Computed values

Formula & Symmetry & Case & Functional & Result \\
\hline
Pd2Co & C2/m & FM spin arrangement & PBEsol & longitudinal sound velocity vl (polycrystalline) 5.171 km s⁻¹; shear sound speed (polycrystalline) 2.514 km s⁻¹; Debye temperature from elastic wave velocities 354.0 K \\
D022 TaPd3 & I4/mmm & (001) surface, ending in TaPd over 2 Pd & r2SCAN & workfunction 4.90 eV \\
Rh3CuAl4 & Pmmm & - & PET-OMat-S (machine-learned potential) & minimum optical phonon frequency ω_min at the Γ point (imaginary modes negative) 45.45 cm-1 \\
Zr3Ir2Si3 & Cmcm & - & r2SCAN & average Zr Bader charge 1.53 e; average Ir Bader charge -1.90 e; average Si Bader charge -0.26 e \\